DFT results

Task: estimate the DFT (PBEsol) result for ScNbO<sub>2</sub> (R-3m, No. 166).
Answer: unit cell volume (hexagonal axes, 12 atoms) 128.1 Å³

Q: What does r2SCAN meta-GGA give for ZrTi<sub>3</sub>N<sub>4</sub> (Pm-3m, No. 221)?
A: The unit cell volume (8 atoms) is 81.95 Å³.

Task: estimate the HSE06 hybrid DFT result for tin hexaselenohypodiphosphate (Sn<sub>2</sub>P<sub>2</sub>Se<sub>6</sub>) (R-3, No. 148).
Answer: conventional cell volume (hexagonal axes, Z = 3) 929.4 Å³

Task: estimate the DFT (PBEsol) result for Li<sub>4</sub>HF<sub>3</sub> (Pm-3m, No. 221).
Answer: volume of the conventional unit cell (8 atoms) 64.46 Å³ and volume per atom 8.057 Å³